Simulation summary

formula  symmetry  method  result
alpha′-gallium(III) sulfide  Cc  PBE  volume of the conventional unit cell 457.2 Å³; number of atoms in the cell 20; volume per atom 22.86 Å³
AlKO6Ti2  Amm2  MACE-MPA-0 (machine-learned potential)  unit cell volume 335.5 Å³; number of formula units Z 2
vacancy-ordered double perovskite cesium tellurium iodide  -  CHGNet 0.3.0 (machine-learned potential)  unit-cell volume (36 atoms) 1730 Å³
FeKTe2  C2/c  PBE  cell volume V (Z = 4) 540.9 Å³
Br2Cl2K2Mg  I4/mmm  PET-MAD-S 1.6 (machine-learned potential)  cell volume V 405.5 Å³; number of formula units Z 2
CuLiO12W4  Immm  r2SCAN  cell volume 413.3 Å³; number of formula units Z 2
TiWPt2Si4  P2/m  PBEsol  unit cell volume 116.3 Å³; number of atoms in the cell 8; volume per atom 14.53 Å³
AsGaSi4  P2_12_12_1  r2SCANh  unit cell volume 517.2 Å³; number of atoms in the cell 24